Simulation summary

Q: What does DFT-PBEsol give for Zn₃CdS₄ (space group P4̄3m, No. 215)?
A: The volume of the conventional unit cell is 163.9 Å³ and the number of formula units Z is 1.